As measured, GeO2 (P42/mnm) has a linear thermal expansion coefficient of 4.51 10⁻⁶/K (tetragonal, 300 K, directional average), a Grüneisen parameter of 1.166 (rutile, 293 K, thermal, from Hill average bulk modulus, ultrasonic pulse), a heat capacity of 50.166 J/(mol K) (crII, 298.15 K) and a standard entropy of 9.5 cal/(mol K) (tetragonal, 298 K). DFT-PBEsol predicts that rutile GeO2 [P42/mnm] has a mean linear thermal expansion coefficient at 300 K of 5.593 10⁻⁶/K, a mean Grüneisen parameter at 300 K of 1.224, a heat capacity at constant pressure at 300 K of 52.38 J/(mol K) and an entropy at 298.15 K of 42.33 J/(mol K).
PET-MAD corrected by r2SCAN, by thermodynamic integration predicts that Be15 Cu2 Ti2 [R-3m] has a melting point of 1639 K, a heat of fusion by a potential corrected by DFT of 429 kJ/mol and a change of volume on melting by a potential corrected by DFT of 5.7 %.
In experiments on Ag (Fm-3m), the linear thermal expansion coefficient is 19 10⁻⁶/K (at STP), the Grüneisen parameter is 2.4 (close-packed), the heat capacity is 25.3 J/(mol K) (fcc, 293 K) and the standard entropy is 10.2 cal/(mol K) (298 K, heat capacity integration). DFT-PBEsol gives face-centered cubic Ag a mean linear thermal expansion coefficient at 300 K of 16.80 10⁻⁶/K, a mean Grüneisen parameter at 300 K of 2.447, a heat capacity at constant pressure at 300 K of 25.33 J/(mol K) and an entropy at 298.15 K of 41.27 J/(mol K).
PET-OMAD-S (machine-learned potential) gives B2 MgTl [Pm-3m] a mean linear thermal expansion coefficient at 300 K of 28.60 10⁻⁶/K, a mean Grüneisen parameter at 300 K of 1.911, a heat capacity at constant pressure at 300 K of 51.04 J/(mol K) and an entropy at 298.15 K of 95.72 J/(mol K).
PBEsol, quasi-harmonic to first order, at constant pressure, with the electrons' part, if any gives Cs1 O2 Tl1 [R-3m] a heat capacity at constant pressure at 300 K by PBEsol of 94.4 J/(mol K).
harmonic phonons (r2SCAN+U, with PBEsol+U's Born charges) predicts that Li4 Ni3 O9 Ti2 [C2/m] has a ratio of the lowest phonon gap's upper edge to its lower (1 if there is no gap) by r2SCAN+U of 1, a zero-point energy by r2SCAN+U of 68.8 meV per atom, a vibrational entropy at 298 K by r2SCAN+U of 290 J/(mol K) and a harmonic heat capacity at 298 K by r2SCAN+U of 342 J/(mol K).
DFT-PBEsol predicts that Cs1 La1 S2 [R-3m] has a lowest optical phonon at the zone centre (negative if imaginary) of 56.38 cm⁻¹, a mean linear thermal expansion coefficient at 300 K of 13.80 10⁻⁶/K, a thermal expansion coefficient across the c axis at 300 K of 10.97 10⁻⁶/K, a thermal expansion coefficient along the c axis at 300 K of 19.46 10⁻⁶/K, a mean Grüneisen parameter at 300 K of 1.332 and a heat capacity at constant pressure at 300 K of 97.08 J/(mol K).
PET-OMAD-S (machine-learned potential) gives Pb2 S2 Se1 Sn1 [P-3m1] a lowest optical phonon at the zone centre (negative if imaginary) of 40.06 cm⁻¹, a mean linear thermal expansion coefficient at 300 K of 25.93 10⁻⁶/K, a thermal expansion coefficient across the c axis at 300 K of 17.35 10⁻⁶/K, a thermal expansion coefficient along the c axis at 300 K of 43.10 10⁻⁶/K, a mean Grüneisen parameter at 300 K of 2.657 and a heat capacity at constant pressure at 300 K of 155.22 J/(mol K).